Computed values

Q: What does r2SCAN give for Zr$_{2}$CrCoIr$_{2}$Al$_{2}$ (P$\bar{4}$m2)?
A: The mean interband ε2 from 800 to 2500 nm is 16.

Q: What does PBEsol give for high-temperature BaSiO$_{3}$?
A: The volume is 15.9 Å³/atom.

Q: What does PBEsol give for ordered Sn$_{0.5}$Ge$_{0.5}$ (F$\bar{4}$3m) ((001) biaxial strain, ε = +4.5%) (remark: doubtful)?
A: The resistivity from phonons at 300 K (in the basal plane) is 17.98 μΩ cm, the resistivity from phonons at 300 K (along c) is 22.71 μΩ cm, the electron-phonon coupling constant λ is 0.061 and the electrons' mean free path at 300 K is 63.98 nm.

Task: estimate the HSE06 result for neutral interstitial H (H$_{i}$) in HgCr$_{2}$O$_{4}$ (I4$_{1}$/amd) (simulation box of 28 atoms).
Answer: calculated widest gap near the Fermi level 2.229 eV and calculated gap between filled and empty levels 0.000 eV

Q: What does PBEsol give for Y$_{4}$ZrRuRhN (C2)?
A: The density is 6.67 g/cm³, the energy above competing phases is 79 meV/atom and the states at Fermi level is 0.77 per eV per atom.

Task: estimate the PET-MAD-S 1.6 (machine-learned potential) result for Ga$_{6}$AsP$_{5}$ (C222).
Answer: elastic Debye temperature 398.9 K

Q: What does r2SCAN give for DyPdSn (Pnma)?
A: The elastic constant (C44) is 42.5 GPa, the elastic constant (C55) is 43.0 GPa and the elastic constant (C66) is 38.6 GPa.

Q: What does r2SCAN give for a neutral Pt vacancy (VPt) in Cu3Au-type PtCu$_{3}$ (Pt-rich conditions)?
A: The unrelaxed formation energy is 2.09 eV and the change of net moment is 0.0 μB.

Task: estimate the r2SCAN result for TiMoSi (Pnma).
Answer: plasma frequency 3.16 eV, rms Fermi velocity 3.52 ×10⁵ m/s, resistivity times mean free path 18.7 ×10⁻¹⁶ Ω m², lowest plasma frequency 2.82 eV, highest plasma frequency 3.39 eV and resistivity times mean free path along best axis 16.4 ×10⁻¹⁶ Ω m²

Task: estimate the r2SCAN+U result for Mg3Fe3(PO4)4 (P1).
Answer: calculated least direct gap slope with log volume 1.09 eV, log moment slope with log volume 0.01 and hydrostatic bulk modulus 72.1 GPa

Q: What does r2SCAN give for Nb$_{12}$CuSn$_{3}$ (Pmmm)?
A: The interband ε2 (0.5 eV) is 120, the interband ε2 (0.75 eV) is 74, the interband ε2 (1 eV) is 41, the interband ε2 (1.25 eV) is 35, the interband ε2 (1.5 eV) is 35 and the interband ε2 (2 eV) is 26.

Q: What does r2SCAN+U give for NiSn(PO$_{4}$)$_{2}$ (P2$_{1}$/m)?
A: The elastic constant (C44) is 54.9 GPa, the elastic constant (C55) is 49.8 GPa, the elastic constant (C66) is 41.8 GPa, the elastic constant (C15) is 0.2 GPa, the elastic constant (C25) is 0.7 GPa and the elastic constant (C35) is 4.1 GPa.

Q: What does r2SCAN give for ScTa$_{4}$Ru$_{5}$ (P4/mmm)?
A: The net spin moment (with spin-orbit coupling) is 1.36 μB per formula unit.

In experiments on unstrained PtS2 (P-3m1), the band gap is 0.95 eV.
Q: What does evGW0@r2SCAN give for PtS$_{2}$ (R$\bar{3}$m) ((0001) biaxial strain, ε = -3.6%)?
A: The calculated band gap is 1.52 eV.

Q: What does r2SCAN + SOC give for free carriers (electrons) in AgCu(BF$_{4}$)$_{2}$ (P$\bar{3}$m1) (remark: The undoped crystal's own electrons and holes change the coefficient by 10 μV/K or more up to 10¹⁸ per cm³ at 900 K, and the second set's often at heavier doping and lower temperature too. Those values hang on the gap, and on giving electrons and holes the same relaxation time. r2SCAN usually makes a gap too narrow. HSE06 gives these bands a gap of 3.28 eV)?
A: The Seebeck coefficient at 300 K (doping 1e+18 per cm³) is -445 μV/K, the Seebeck coefficient at 300 K (doping 1e+19 per cm³) is -251 μV/K, the Seebeck coefficient at 300 K (doping 1e+20 per cm³) is -91 μV/K and the Seebeck coefficient at 300 K (doping 1e+21 per cm³) is -21 μV/K.

Q: What does r2SCAN give for ZrIr (Pnma)?
A: The elastic constant (C11) is 199 GPa, the elastic constant (C12) is 153 GPa, the elastic constant (C13) is 161 GPa, the elastic constant (C22) is 298 GPa, the elastic constant (C23) is 175 GPa and the elastic constant (C33) is 249 GPa.

Q: What does r2SCAN give for the 193Ir Mössbauer spectrum of TiNiIrGa (F-43m)?
A: The isomer shift against Ir metal (Ir) is 0.93 mm/s.

Task: estimate the HSE06 + SOC result for free carriers (electrons) in 2H-MoTe$_{2}$ (P6$_{3}$/mmc).
Answer: Seebeck coefficient at 300 K (doping 1e+18 per cm³) -569 μV/K, Seebeck coefficient at 300 K (doping 1e+19 per cm³) -372 μV/K, Seebeck coefficient at 300 K (doping 1e+20 per cm³) -189 μV/K and Seebeck coefficient at 300 K (doping 1e+21 per cm³) -69 μV/K

Q: What does OFR2 give for the (110) surface plane of NiCu$_{4}$ (I4/m) (4.0 Å thick) (remark: doubtful)?
A: The density of states within about 0.2 eV of the Fermi level is 0.595 states/eV per atom.

Q: What does r2SCAN give for InBF$_{4}$ (Pmn2$_{1}$)?
A: The density is 3.30 g/cm³.

Q: What does MACE-MPA-0+D3(BJ) (machine-learned potential) give for KMg$_{4}$Sb$_{3}$ (R$\bar{3}$m) ((0001) plane strained biaxially by +3%, remaining dimensions unchanged)?
A: The energy relative to the unstrained cell is 13.48 meV/atom and the mean in-plane stress, positive in tension is 2.311 GPa.

Q: What does r2SCAN give for pyrochlore Ho$_{2}$Sn$_{2}$O$_{7}$?
A: The electron effective mass is 0.36 m_e.

Task: estimate the r2SCAN+rVV10 result for NbPdTe$_{5}$ (Pnma).
Answer: bulk modulus 36 GPa

Task: estimate the MS1 result for the (001) surface plane of FrCdI$_{3}$ (C2/m) (12.2 Å thick).
Answer: calculated smallest direct gap 3.617 eV

Task: estimate the r2SCAN + SOC result for electrons in vacancy-ordered double perovskite caesium hexachloroplatinate.
Answer: Seebeck coefficient at 300 K (doping 1e+18 per cm³) -570 μV/K, Seebeck coefficient at 300 K (doping 1e+19 per cm³) -373 μV/K, Seebeck coefficient at 300 K (doping 1e+20 per cm³) -186 μV/K and Seebeck coefficient at 300 K (doping 1e+21 per cm³) -54 μV/K

Task: estimate the r2SCAN+rVV10 with HSE06 band edges result for Te substituting for Sb (TeSb) in ordered Sb$_{2}$Se$_{1.5}$S$_{1.5}$ (Pmc2$_{1}$) (2b (0.5, 0.21, 0.62)).
Answer: zero phonon line (hole capture at charge -1) 0.84 eV and classical barrier to nonradiative capture (hole capture at charge -1) 0.02 eV

Task: estimate the r2SCAN result for NiSi$_{3}$P$_{4}$ (I$\bar{4}$2m).
Answer: energy above hull 0.0 meV/atom, cohesive energy 4.32 eV/atom and density 3.20 g/cm³

Q: What does HSE06 give for Y3Re2O10 (C2/m)?
A: The calculated least direct gap is 1.47 eV.

Q: What does r2SCAN shifted to the HSE06 gap + SOC give for BiAsO3 (P21/m)?
A: The refractive index at long wavelengths is 2.23, the electronic permittivity is 4.97, the refractive index at 589 nm is 2.34, the birefringence at long wavelengths is 0.130, the birefringence at 589 nm is 0.165 and the onset of direct absorption at 1 per μm is 3.41 eV.

Task: estimate the MACE-MPA-0 (machine-learned potential) result for Mn2Hg2SeTe3 (P3m1).
Answer: shear modulus (Hill average) 12.64 GPa, Young's modulus (Hill average) 34.25 GPa, elastic constant C11 58.29 GPa, elastic constant C12 34.93 GPa, elastic constant C13 26.73 GPa and elastic constant C33 61.23 GPa

Q: What does r2SCAN give for IrPd3B2 (Pm)?
A: The states at the Fermi level is 0.24 per eV per atom.

Task: estimate the r2SCAN result for Sr$_{3}$Al$_{5}$ (P6$_{3}$/mmc).
Answer: plasma frequency 3.19 eV, rms Fermi velocity 5.40 ×10⁵ m/s, resistivity times mean free path 27.0 ×10⁻¹⁶ Ω m², lowest plasma frequency 3.00 eV, highest plasma frequency 3.27 eV and resistivity times mean free path along best axis 26.0 ×10⁻¹⁶ Ω m²